Sc<sub>3</sub>Ge (P2<sub>1</sub>/m, monoclinic) by DFT (r2SCAN) (remark: the magnetic order is undecided) → total magnetic moment 0.97 μB per formula unit
BiPb<sub>2</sub>NaS<sub>4</sub> (P2/m, monoclinic) by r2SCAN+rVV10 → total magnetic moment 0.00 μB per formula unit
SmPdSn (Pnma) by DFT (r2SCAN) (remark: 4f moments left out) → total magnetic moment 0.00 μB per formula unit
CdBaLi<sub>4</sub> (Cmcm, orthorhombic) by DFT (r2SCAN) → total magnetic moment 0.00 μB per formula unit
NiPt (R-3m, rhombohedral) by WC → total magnetic moment 1.01 μB per formula unit
Sb<sub>4</sub>BO<sub>16</sub>P<sub>3</sub> (Cm, monoclinic) by vdW-DF-cx → total magnetic moment 0.00 μB per formula unit
Al<sub>17</sub>CuBa<sub>7</sub>Se<sub>32</sub> (P1, triclinic) by r2SCANh → total magnetic moment 0.00 μB per formula unit
MnHCO<sub>3</sub> (P2<sub>1</sub>/c, monoclinic) by r2SCAN+U+rVV10 → total magnetic moment 0.00 μB per formula unit
Ga3Ir(NO2)4(NO3)16 (P1) by DFT (r2SCAN) (remark: the magnetic order is undecided) → total magnetic moment 2.00 μB per formula unit
RuSb (Pnma, orthorhombic) by r2SCAN+rVV10 → total magnetic moment 0.00 μB per formula unit
Na2LiGa3I12 (P212121) by r2SCAN+rVV10 → total magnetic moment 0.00 μB per formula unit
YNiPt (P63/mmc) by DFT (r2SCAN) → total magnetic moment 0.00 μB per formula unit